We ran HSE06 on the Vac<sub>Ge</sub>–Si<sub>Ge</sub> center in Ge-I (remark: another spin is within 0.1 eV) and found that its net spin moment (charge 0) is 0 μB, its net spin moment (charge -1) is 1 μB and its net spin moment (charge -2) is 2 μB.
When Ca2Cu2Ge2C (C2/m) is calculated with HSE06, the calculated band gap is 0.00 eV.
We ran r2SCAN on HfPtNiIn (1 1 0) (F-43m, no. 216) (9.0 Å slab) and found that its density of states within about 0.2 eV of the Fermi level is 0.623 states/eV per atom.
We ran r2SCAN on V<sub>12</sub>IrGe<sub>3</sub> (Pmmm, no. 47) (remark: metallic, and in good metals electrons carry most of the heat) and found that its bulk over shear modulus is 2.27, its longitudinal sound speed is 6.48 km/s, its transverse sound speed is 3.41 km/s, its mean sound speed is 3.81 km/s, its Debye temperature is 479 K and its minimum lattice thermal conductivity is 1.3 W/(m K).
We ran r2SCAN on the (101) surface of SrMgAu2Ga (I-4m2) (ending in half a plane of Sr over Mg and, on the other side, ending in half a plane of Sr over Ga) and found that its mean surface energy is 0.93 J/m² and its mean tensile surface stress averaged over directions is 0.3 N/m.
When YNiP<sub>2</sub> (I-4m2, no. 119) is calculated with PBEsol+DMFT, the largest lasting moment of a d shell in the paramagnet is 0.030 μB, the largest instantaneous moment of a d shell is 0.983 μB and the mass enhancement of the quasiparticles is 1.072.
We ran r2SCAN on Zr<sub>3</sub>FeIr<sub>2</sub>Ga<sub>2</sub>Al (Cm, no. 8) and found that its bulk modulus is 159 GPa.
We ran r2SCAN shifted to the HSE06 gap + SOC on Bi<sub>2</sub>N<sub>2</sub>Se<sub>3</sub> (P-1, no. 2) and found that its calculated onset above band gap is 0.24 eV, its onset of direct absorption at 10 per μm is 1.22 eV, its direct absorption at 589 nm is 51 per μm and its efficiency of an ideal solar cell 0.5 μm thick by direct absorption is 8.1 %.
When SrAl<sub>2</sub>Sn<sub>2</sub> (P-3m1, no. 164) is calculated with r2SCAN, the states at the Fermi level per eV per atom of its element (Sr 4d) is 0.10, the states at the Fermi level per eV per atom of its element (Al 3p) is 0.059, the states at the Fermi level per eV per atom of its element (Sn 5s) is 0.018 and the states at the Fermi level per eV per atom of its element (Sn 5p) is 0.12.
We ran r2SCAN on Li<sub>3</sub>Pd<sub>3</sub>Zn<sub>2</sub> (R3m, no. 160) and found that its electrons per atom (filled shells, Pd 4d) is 9.6, its band centre from the Fermi level (filled shells, Pd 4d) is -2.95 eV, its electrons per atom (filled shells, Zn 3d) is 10 and its band centre from the Fermi level (filled shells, Zn 3d) is -7.21 eV.
We ran TM on BaMgCu<sub>2</sub> (C2/m, no. 12) and found that its density of states within about 0.4 eV of the Fermi level is 0.546 states/eV per atom.
We ran r2SCAN+U+rVV10 on In<sub>3</sub>CrCl<sub>6</sub> (R-3c, no. 167) and found that its net moment is 0.30 μB per atom.
We ran r2SCAN+rVV10 on Y<sub>5</sub>SnTe<sub>5</sub> (1 0 1) (C2/m, no. 12) and found that its surface energy is 0.63 J/m².
We ran HSE06 on Ni 2p3/2 core-level photoemission in D011 NiAl<sub>3</sub> and found that its binding energy from the Fermi level is 851.49 eV.
We ran r2SCAN on SrCd (Pm-3m, no. 221) and found that its reflectance (450 nm) is 59 %, its reflectance (550 nm) is 60 %, its reflectance (633 nm) is 58 % and its reflectance (650 nm) is 57 %.
We ran r2SCAN+rVV10 with HSE06 band edges on a TiSe (10-10)/monoclinic HfO<sub>2</sub> (11-1) Schottky contact (remark: this method failed a lab check: a barrier's change between two metals on one substrate) and found that its electron barrier is 0.90 eV and its hole barrier is 4.77 eV.
We ran HSE06 on RhC<sub>6</sub>N<sub>6</sub>H<sub>3</sub> (P-31m, no. 162) and found that its calculated smallest direct gap is 7.114 eV and its hole mass (harmonic mean over directions) is 2.699 m_e.
We ran r2SCAN on Sc<sub>5</sub>AlSb<sub>2</sub> (I4/mcm, no. 140) and found that its magnetisation is 0.25 T and its spin polarisation at Fermi level is 10 %.
We ran r2SCAN on MgNi<sub>4</sub>Sn<sub>6</sub> (I-42m, no. 121) and found that its states at the Fermi level is 0.41 per eV per atom.
When Nb<sub>2</sub>Ge (I4/mcm, no. 140) is calculated with r2SCAN, the bulk modulus is 189 GPa.
We ran r2SCAN+rVV10 on amorphous (SiO<sub>2</sub>)<sub>0.61</sub>(BaO)<sub>0.39</sub> (remark: a learned potential made the glass; this method failed its lab check; its conductivities tend to be low) and found that its Allen-Feldman thermal conductivity (600 K) is 0.576 W/(m K).
When Rh<sub>2</sub>Al (Cmcm, no. 63) is calculated with r2SCAN, the unscreened plasma energy of free electrons is 4.63 eV, the least unscreened plasma energy over polarisations is 3.63 eV, the lowest plasmon is 17.80 eV, the plasmonic quality −ε1/ε2 at 633 nm is 0.47, the sunlight absorbed by an opaque piece is 34 % and the daylight through a 10 nm film is 23 %.
We ran r2SCAN+rVV10 on 4H SiC (10-10) with a Li<sub>2</sub>PdO<sub>2</sub> (011) overlayer and found that its work of separation is 1.88 J/m², its shortest distance across is 1.72 Å and its interface dipole is -2.55 eV.
When WMo (P21/m) is calculated with r2SCAN, the interband ε2 (3 eV) is 23 and the interband ε2 (5 eV) is 28.